Calculated properties

Q: What does r2SCAN give for CuTiO3 in Pnma?
A: The conventional cell volume is 199.3 Å³ and the number of atoms in the cell is 20.

Task: estimate the PBEsol result for HZn2PSe5 in P-1.
Answer: conventional cell volume 423.2 Å³, number of atoms in the cell 18 and volume per atom 23.51 Å³

Task: estimate the HSE06 result for La4N3 (lanthanum nitride) in Pm-3m.
Answer: conventional cell volume (7 atoms) 145.6 Å³

Q: What does r2SCAN+rVV10 give for AlAsBr6 in C2/m?
A: The conventional cell volume is 1024 Å³ and the number of atoms in the cell is 32.

Task: estimate the HSE06 result for Ir2NiSn intermetallic in P4/mmm.
Answer: conventional cell volume (Z = 1) 57.88 Å³ and volume per atom 14.47 Å³

Q: What does PBE give for Ta4NbWCN5 in Pm?
A: The conventional cell volume (Z = 1) is 138.5 Å³.

Task: estimate the r2SCAN+rVV10 result for CsCuAu2S2 (cesium copper gold sulfide) in Cmcm.
Answer: conventional cell volume 633.4 Å³, number of atoms in the cell 24 and volume per atom 26.39 Å³

Task: estimate the r2SCAN result for MnFeGa2 intermetallic in P4/mmm.
Answer: conventional cell volume 53.72 Å³, number of atoms in the cell 4 and volume per atom 13.43 Å³

Task: estimate the r2SCAN result for RbLi2Br3 (rubidium lithium bromide) in Immm.
Answer: conventional cell volume 331.7 Å³, number of formula units Z 2 and volume per atom 27.64 Å³

Task: estimate the r2SCAN+rVV10 result for C22H17As in P21.
Answer: conventional cell volume (Z = 2) 777.6 Å³

Task: estimate the r2SCAN result for FeWO3F3 in R3.
Answer: conventional cell volume (hexagonal axes) 320.2 Å³ and number of formula units Z 3

Q: What does HSE06 give for K2TeO3 in Cm?
A: The conventional cell volume is 249.1 Å³, the number of atoms in the cell is 12 and the volume per atom is 20.76 Å³.